Simulation summary

tetragonal Ba3Hf2Se7 in I4/mmm, No. 139 was studied in r2SCAN+rVV10, where its hull distance equals 50 meV/atom, its E_coh per atom equals 5.22 eV per atom, its density ρ equals 6.18 g/cm3 and its formation energy per atom including spin-orbit coupling equals -1.972 eV per atom. K2Cu3RuF12 in R-3m was studied in r2SCAN+U, where its hull distance equals 41 meV/atom and its density ρ equals 3.59 g/cm3. trigonal BaBr6CsNp in P-31c, No. 163 was studied in r2SCAN+U, where its hull distance equals 57 meV/atom and its density ρ equals 3.85 g/cm3. monoclinic CaFMgO4P in C2/c, No. 15 was studied in r2SCAN, where its hull distance equals 0.0 meV/atom, its E_coh per atom equals 5.66 eV per atom and its density ρ equals 3.26 g/cm3. Experimentally, it has a density of 3.24 g/cm³ (isokite). Within r2SCAN+rVV10, tetragonal La5PdSe8 in I-4, No. 82 is found to have a hull distance of 88 meV/atom, an E_coh per atom of 5.42 eV per atom and a density ρ of 6.53 g/cm3. C15H23NO in C2 was studied in r2SCAN+rVV10, where its hull distance equals 131 meV/atom, its E_coh per atom equals 4.56 eV per atom and its density ρ equals 1.16 g/cm3. Within r2SCAN+rVV10, trigonal Bi4Li2Mg2Sr3 in P-3m1, No. 164 is found to have a hull distance of 8 meV/atom, an E_coh per atom of 2.97 eV per atom, a density ρ of 5.79 g/cm3 and a formation energy per atom including spin-orbit coupling of -0.861 eV per atom. orthorhombic Cl4ORb2Se in Cmcm, No. 63 was studied in r2SCAN+rVV10, where its hull distance equals 20 meV/atom, its E_coh per atom equals 3.04 eV per atom and its density ρ equals 3.04 g/cm3. monoclinic Ac2NdRb3S6 in C2/m, No. 12 was studied in r2SCAN+rVV10 (remark: 4f levels left out), where its hull distance equals 5 meV/atom and its density ρ equals 4.63 g/cm3. tetragonal Bi2HfNi4Sb2Zr2 in I-42m, No. 121 was studied in r2SCAN, where its hull distance equals 14 meV/atom, its E_coh per atom equals 4.74 eV per atom, its density ρ equals 9.21 g/cm3 and its formation energy per atom including spin-orbit coupling equals -0.529 eV per atom. monoclinic AgBaS3Y in P2_1/m, No. 11 was studied in r2SCAN+rVV10, where its hull distance equals 15 meV/atom, its E_coh per atom equals 5.07 eV per atom and its density ρ equals 4.78 g/cm3. Within r2SCAN+rVV10, orthorhombic BF7Sn2 in Pnma, No. 62 is found to have a hull distance of 0.0 meV/atom, an E_coh per atom of 4.68 eV per atom, a density ρ of 4.15 g/cm3 and a formation energy per atom including spin-orbit coupling of -2.726 eV per atom. Within r2SCAN, Rb3Y(AsO4)2 in P-3m1 is found to have a hull distance of 7 meV/atom, an E_coh per atom of 4.70 eV per atom and a density ρ of 4.28 g/cm3. monoclinic Cl6CsRb in P2/m, No. 10 was studied in r2SCAN+rVV10, where its hull distance equals 10 meV/atom, its E_coh per atom equals 2.49 eV per atom and its density ρ equals 3.06 g/cm3. Within r2SCAN+rVV10, monoclinic C10H16O4 in P2_1, No. 4 is found to have a hull distance of 163 meV/atom, an E_coh per atom of 4.54 eV per atom and a density ρ of 1.40 g/cm3. YPuO5 in C2/c was studied in r2SCAN, where its hull distance equals 107 meV/atom, its E_coh per atom equals 5.99 eV per atom, its density ρ equals 6.44 g/cm3 and its formation energy per atom including spin-orbit coupling equals -3.001 eV per atom. tetragonal CuIn3P2S2 in P-4m2, No. 115 was studied in r2SCAN, where its hull distance equals 15 meV/atom, its E_coh per atom equals 3.47 eV per atom and its density ρ equals 4.73 g/cm3. Within r2SCAN+rVV10, AgMg2AlSe4 in I-42m is found to have a hull distance of 10 meV/atom, an E_coh per atom of 3.75 eV per atom and a density ρ of 4.12 g/cm3. tetragonal I5K4Tl in I4/m, No. 87 was studied in r2SCAN+rVV10, where its hull distance equals 4 meV/atom, its E_coh per atom equals 2.83 eV per atom, its density ρ equals 3.86 g/cm3 and its formation energy per atom including spin-orbit coupling equals -1.466 eV per atom. Within r2SCAN, monoclinic Ba2O18Ta4Ti3 in P2_1/c, No. 14 is found to have a hull distance of 1 meV/atom, an E_coh per atom of 7.04 eV per atom, a density ρ of 6.93 g/cm3 and a formation energy per atom including spin-orbit coupling of -3.295 eV per atom. Within r2SCAN, monoclinic CuSe2Y in P2/m, No. 10 is found to have a hull distance of 7 meV/atom, an E_coh per atom of 4.69 eV per atom and a density ρ of 5.57 g/cm3. When CuSe2Y (trigonal, P-3) is measured, the density is 5.57 g/cm³ (X-ray). Within r2SCAN+rVV10, monoclinic Se6Tl3UY2 in C2/m, No. 12 is found to have a hull distance of 8 meV/atom, an E_coh per atom of 4.63 eV per atom, a density ρ of 7.14 g/cm3 and a formation energy per atom including spin-orbit coupling of -1.420 eV per atom. Within r2SCAN+rVV10, orthorhombic Ac2AgS4Tl in Cmcm, No. 63 is found to have a hull distance of 66 meV/atom, an E_coh per atom of 4.85 eV per atom, a density ρ of 6.47 g/cm3 and a formation energy per atom including spin-orbit coupling of -1.635 eV per atom. triclinic RbS5SiTa in P-1, No. 2 was studied in r2SCAN+rVV10, where its hull distance equals 0.0 meV/atom, its E_coh per atom equals 4.82 eV per atom, its density ρ equals 3.91 g/cm3 and its formation energy per atom including spin-orbit coupling equals -1.146 eV per atom.